{"compound": "MoGa2Al", "space_group": "I4/mmm", "method": "PET-OMat-S (machine-learned potential)", "remark": "without LO-TO splitting", "highest optical phonon frequency at Γ [cm-1]": 278}
{"compound": "AlPbO3", "space_group": "P-31m, No. 162", "method": "MACE-MPA-0 (machine-learned potential)", "remark": "without LO-TO splitting", "highest optical phonon frequency at Γ [cm-1]": 557}